Tb at the Mg position in tetragonal Be1 Mg1 P4 Si2 (space group I4̄) (growth conditions most conducive to defect formation) was studied in r2SCAN with HSE06 band edges, where its energy of formation for net charge +1 with the electron chemical potential at the VBM equals 0.94 eV, its energy of formation for net charge 0 with the electron chemical potential at the VBM equals 2.86 eV and its energy of formation for net charge -1 with the electron chemical potential at the VBM equals 5.12 eV. Interstitial H in InF3 (space group R-3c) (in the growth that favours it most) was studied in r2SCAN with HSE06 band edges, where its energy of formation for net charge +1 with the electron chemical potential at the VBM equals -3.77 eV and its energy of formation for net charge -1 with the electron chemical potential at the VBM equals 8.08 eV.